First-principles data

Calculations on NbCr4Sn (space group F-43m, No. 216) with DFT (r2SCAN) yield a position of the reflectivity dip of 440 nm and a reflectivity at the dip of 56 %.